Q: What does r²SCAN give for Au₂PdSn [F4̄3m, #216]?
A: The Fermi-level DOS projected onto Au 5d orbitals (per eV per Au atom) is 0.11, the Fermi-level DOS projected onto Pd 4d orbitals (per eV per Pd atom) is 0.33, the Fermi-level DOS projected onto Sn 5s orbitals (per eV per Sn atom) is 0.25 and the Fermi-level DOS projected onto Sn 5p orbitals (per eV per Sn atom) is 0.39.

Q: What does r²SCAN give for NdAgAs₂ [Pnma, #62]?
A: The Fermi-level DOS projected onto Nd 5d orbitals (per eV per Nd atom) is 0.094, the Fermi-level DOS projected onto Ag 4d orbitals (per eV per Ag atom) is 0.034, the Fermi-level DOS projected onto As 4s orbitals (per eV per As atom) is 0.012 and the Fermi-level DOS projected onto As 4p orbitals (per eV per As atom) is 0.15.

Task: estimate the r²SCAN result for Y₃Rh₇Pd₂ [R3̄m, #166].
Answer: Fermi-level DOS projected onto Y 4d orbitals (per eV per Y atom) 0.26, Fermi-level DOS projected onto Rh 4d orbitals (per eV per Rh atom) 0.89 and Fermi-level DOS projected onto Pd 4d orbitals (per eV per Pd atom) 0.42

Q: What does r²SCAN give for Ir₃InB₂ [Pmma, #51]?
A: The Fermi-level DOS projected onto Ir 5d orbitals (per eV per Ir atom) is 0.42, the Fermi-level DOS projected onto In 5s orbitals (per eV per In atom) is 0.022, the Fermi-level DOS projected onto In 5p orbitals (per eV per In atom) is 0.11 and the Fermi-level DOS projected onto B 2p orbitals (per eV per B atom) is 0.087.

Task: estimate the r²SCAN result for FeNi₃ [Pmmn, #59].
Answer: Fermi-level DOS projected onto Fe 3d orbitals (per eV per Fe atom) 0.23 and Fermi-level DOS projected onto Ni 3d orbitals (per eV per Ni atom) 0.75

Task: estimate the r²SCAN result for TaNb₂VN [P4/mmm, #123].
Answer: Fermi-level DOS projected onto Ta 5d orbitals (per eV per Ta atom) 0.46, Fermi-level DOS projected onto Nb 4d orbitals (per eV per Nb atom) 0.37, Fermi-level DOS projected onto V 3d orbitals (per eV per V atom) 0.52 and Fermi-level DOS projected onto N 2p orbitals (per eV per N atom) 0.033

Task: estimate the r²SCAN result for HfTi3Sb2 [Pmc21].
Answer: Fermi-level DOS projected onto Hf 5d orbitals (per eV per Hf atom) 0.57, Fermi-level DOS projected onto Ti 3d orbitals (per eV per Ti atom) 1.04, Fermi-level DOS projected onto Sb 5s orbitals (per eV per Sb atom) 0.007 and Fermi-level DOS projected onto Sb 5p orbitals (per eV per Sb atom) 0.060

Q: What does r²SCAN give for Cu₂AsS₃ [Cc, #9]?
A: The Fermi-level DOS projected onto Cu 3d orbitals (per eV per Cu atom) is 0.69, the Fermi-level DOS projected onto As 4s orbitals (per eV per As atom) is 0.15, the Fermi-level DOS projected onto As 4p orbitals (per eV per As atom) is 0.21 and the Fermi-level DOS projected onto S 3p orbitals (per eV per S atom) is 0.73.